Computed values

crystal	space group	method	bulk modulus B [GPa]
LaPt4Ag	F-43m, no. 216	r2SCAN	170
CrSeS	P-6m2, no. 187	r2SCAN+rVV10	40
MgZn2S3	Cmc21, no. 36	r2SCAN	71
ScIr2Sn2	Pmmn, no. 59	r2SCAN	152